DFT results

r2SCAN predicts that a Pb contact on GaSb (100) has an interfacial energy per unit area (γ_int) of 0.421 J/m^2. r2SCAN gives a TiSi contact on Si (100), with interfacial Sc an interfacial energy per unit area (γ_int) of 1.19 J/m^2. r2SCAN predicts that a ZrRu contact on β-Ga2O3 (001) has an interfacial energy per unit area (γ_int) of -1.25 J/m^2. r2SCAN gives HfSi on Si(110), with segregated Se an interfacial energy per unit area (γ_int) of 1.27 J/m^2. r2SCAN predicts that Pt5Ga3 on InAs(110) has an interfacial energy per unit area (γ_int) of 0.56 J/m^2. r2SCAN predicts that a ScSi contact on AlSb (001) has an interfacial energy per unit area (γ_int) of 0.21 J/m^2. r2SCAN gives a HfN contact on GaP (100) an interfacial energy per unit area (γ_int) of 1.27 J/m^2. r2SCAN gives a NbSn2 contact on GaN (0001) an interfacial energy per unit area (γ_int) of 1.56 J/m^2. r2SCAN predicts that Nb4N5 on GaN(0001) has an interfacial energy per unit area (γ_int) of 0.96 J/m^2. r2SCAN predicts that a Ta2Ni contact on Ge (100) has an interfacial energy per unit area (γ_int) of 0.65 J/m^2. r2SCAN gives a TiSi contact on β-Ga2O3 (-201) an interfacial energy per unit area (γ_int) of -0.67 J/m^2. r2SCAN predicts that TaAl3 on InGaAs2(001) has an interfacial energy per unit area (γ_int) of 1.19 J/m^2. r2SCAN predicts that a PdBi2 contact on 4H-SiC (000-1) has an interfacial energy per unit area (γ_int) of 1.06 J/m^2. r2SCAN predicts that a ZrSi2 contact on Ga2AsSb (110) has an interfacial energy per unit area (γ_int) of 0.69 J/m^2. r2SCAN predicts that an YC2 contact on AlN (0001) has an interfacial energy per unit area (γ_int) of 1.77 J/m^2. r2SCAN predicts that a CoAl contact on Ge (110) has an interfacial energy per unit area (γ_int) of 1.41 J/m^2. r2SCAN gives NbO on β-Ga2O3(100) an interfacial energy per unit area (γ_int) of -2.04 J/m^2. r2SCAN predicts that Dy on ZnSe(110) has an interfacial energy per unit area (γ_int) of -4.34 J/m^2. r2SCAN predicts that a NiSi contact on BeTe (001) has an interfacial energy per unit area (γ_int) of 1.63 J/m^2. r2SCAN gives a Ti2Pd contact on Si (110) an interfacial energy per unit area (γ_int) of 0.10 J/m^2. r2SCAN gives TaB on InAlAs2(001) an interfacial energy per unit area (γ_int) of 2.07 J/m^2. r2SCAN predicts that an Y5Si3 contact on 6H-SiC (000-1) has an interfacial energy per unit area (γ_int) of 1.48 J/m^2. r2SCAN gives an YNi contact on Si (100) an interfacial energy per unit area (γ_int) of -0.77 J/m^2. r2SCAN gives TaB2 on 3C-SiC(001) an interfacial energy per unit area (γ_int) of 1.14 J/m^2. r2SCAN predicts that a RuGa contact on InGaP2 (001) has an interfacial energy per unit area (γ_int) of 0.42 J/m^2. r2SCAN gives Nb3Te on Si(110) an interfacial energy per unit area (γ_int) of -0.02 J/m^2. r2SCAN predicts that TiB2 on AlGaN2(0001) has an interfacial energy per unit area (γ_int) of 0.74 J/m^2. r2SCAN predicts that an Ir2Si contact on β-Ga2O3 (001) has an interfacial energy per unit area (γ_int) of 1.27 J/m^2. r2SCAN gives a PtSn2 contact on AlN (000-1) an interfacial energy per unit area (γ_int) of 1.86 J/m^2. r2SCAN predicts that a TiGe2 contact on 3C-SiC (110) has an interfacial energy per unit area (γ_int) of 2.11 J/m^2. r2SCAN predicts that a PtSi contact on Si (100), with interfacial Hf has an interfacial energy per unit area (γ_int) of 0.47 J/m^2. r2SCAN gives a Pt contact on Si (100) an interfacial energy per unit area (γ_int) of -4.23 J/m^2.